First-principles data

- SiS2 (space group P21/c), electrons: r2SCAN+SOC Seebeck coefficient at 300 K and a carrier concentration of 1e+18 cm⁻³ -435 μV/K, Seebeck coefficient at 300 K and a carrier concentration of 1e+19 cm⁻³ -243 μV/K, Seebeck coefficient at 300 K and a carrier concentration of 1e+20 cm⁻³ -99 μV/K, Seebeck coefficient at 300 K and a carrier concentration of 1e+21 cm⁻³ -63 μV/K